compound	symmetry	method	result
ZrSi2C3	Pmm2	PET-OMAD-S (machine-learned potential)	unit cell volume 145.8 Å³; number of formula units Z 2
Ag₂₃SbBAs₇S₃₂	#8	r²SCANh	unit cell volume (Z = 2) 2897 Å³; volume per atom 22.63 Å³
Cr₃SiP	#63	GGA-PBEsol	unit-cell volume 256.2 Å³; number of atoms in the cell 20
hcp palladium	-	GGA-PBE	unit cell volume 31.11 Å³; number of atoms in the cell 2
Ca₃Au₈	#229	MACE-MPA-0 (machine-learned potential)	cell volume V 1025 Å³; number of formula units Z 4
BaNbRhAs₂	#119	r²SCAN	unit cell volume (Z = 2) 228.3 Å³; volume per atom 22.83 Å³
RhRuZn₂	#225	MACE-MPA-0 (machine-learned potential)	cell volume V 222.2 Å³; number of atoms in the cell 16
TaNF₂	#26	r²SCAN+rVV10	unit cell volume 124.1 Å³; number of atoms in the cell 8
zinc-blende SiGe	-	PET-OMat-S (machine-learned potential)	volume of the unit cell 175.6 Å³; number of formula units Z 4
CePt	#63	BEEF-vdW	unit cell volume 194.5 Å³; number of formula units Z 4
Na₃LiBrCl₃	#46	GGA-PBE	cell volume V (32 atoms) 931.8 Å³
Pb4MgTe3Se2	I4mm	PET-OMat-S (machine-learned potential)	conventional cell volume (20 atoms) 644.1 Å³